{"formula": "wurtzite gallium nitride", "case": "Ga-site Be next to a Ga monovacancy", "xc": "HSE06", "remark": "Be_Ga–v_Ga(+1) can rearrange into a lower defect; the host may rearrange around Be_Ga–v_Ga(+1); Be_Ga–v_Ga can rearrange into a lower defect", "binding energy of the complex ((Be_Ga–V_Ga)[+1] formed from Be_Ga[0] + V_Ga[+1], energy released on pairing) [eV]": 0.80}
{"formula": "quartz (silica)", "sg": "P3_221", "case": "Si-site Al next to the H interstitial", "xc": "r2SCAN", "binding energy of the complex ((Al_Si–H_i)[+1] formed from Al_Si[0] + H_i[+1], energy released on pairing) [eV]": 0.77, "binding energy of the complex ((Al_Si–H_i)[0] formed from Al_Si[-1] + H_i[+1], energy released on pairing) [eV]": 1.76}
{"formula": "monoclinic hafnium oxide", "sg": "P2_1/c", "case": "Hf-site In next to Hf-site Ti", "xc": "PBE0", "remark": "the host may rearrange around In_Hf–Ti_Hf(+1); the host may rearrange around In_Hf(+1)", "binding energy of the complex ((In_Hf–Ti_Hf)[+1] formed from In_Hf[+1] + Ti_Hf[0], energy released on pairing) [eV]": 0.26}
{"formula": "wurtzite zinc oxide", "sg": "P6_3mc", "case": "Zn-site Mg next to Zn-site Mg", "xc": "PBE0", "binding energy of the complex ((Mg_Zn–Mg_Zn)[0] formed from Mg_Zn[0] + Mg_Zn[0], energy released on pairing) [eV]": -0.01}
{"formula": "HfZrO4", "sg": "Pc", "case": "La on Hf's site next to Y on Zr's site, an ordered alloy", "xc": "HSE06", "remark": "the host may rearrange around La_Hf–Y_Zr(+2); the host may rearrange around La_Hf(+1); the host may rearrange around Y_Zr(+1)", "binding energy of the complex ((La_Hf–Y_Zr)[+2] formed from La_Hf[+1] + Y_Zr[+1], energy released on pairing) [eV]": 0.70}
{"formula": "4H-silicon carbide", "case": "Si-site Mg next to C-site O", "xc": "HSE06", "binding energy of the complex ((Mg_Si–O_C)[+1] formed from Mg_Si[-1] + O_C[+2], energy released on pairing) [eV]": 2.72, "binding energy of the complex ((Mg_Si–O_C)[0] formed from Mg_Si[-2] + O_C[+2], energy released on pairing) [eV]": 3.56, "binding energy of the complex ((Mg_Si–O_C)[-1] formed from Mg_Si[-2] + O_C[+1], energy released on pairing) [eV]": 2.64}
{"formula": "α-alumina", "sg": "R-3c", "case": "Al-site Ga next to O-site N", "xc": "HSE06", "binding energy of the complex (Fermi energy at mid-gap, energy released on pairing) [eV]": 0.33, "binding energy of the complex (neutral defects, energy released on pairing) [eV]": 0.11}
{"formula": "baddeleyite (zirconia)", "case": "O-site F next to the H interstitial", "xc": "HSE06", "binding energy of the complex (Fermi level at the host's own trapped hole's level, energy released on pairing) [eV]": -0.11, "binding energy of the complex (Fermi energy at mid-gap, energy released on pairing) [eV]": -0.11, "binding energy of the complex (Fermi energy at the conduction band edge, energy released on pairing) [eV]": 0.21, "binding energy of the complex (neutral defects, energy released on pairing) [eV]": 2.43}
{"formula": "wurtzite aluminum nitride", "case": "N-site S next to interstitial N", "xc": "r2SCAN", "remark": "the host may rearrange around S_N–N_i(-2)", "binding energy of the complex ((S_N–N_i)[-2] formed from S_N[+1] + N_i[-3], energy released on pairing) [eV]": 1.80}
{"formula": "IGZO (InGaZnO4)", "sg": "P2/m", "case": "In-site W next to a Zn monovacancy, chemically ordered alloy", "xc": "r2SCAN", "binding energy of the complex ((W_In–V_Zn)[0] formed from W_In[+2] + V_Zn[-2], energy released on pairing) [eV]": 1.66}